rhombohedral NaLiNb2O6 (No. 146) | MACE-MPA-0 (machine-learned potential) | unit cell volume (hexagonal axes) 359.7 Å³ | number of formula units Z 3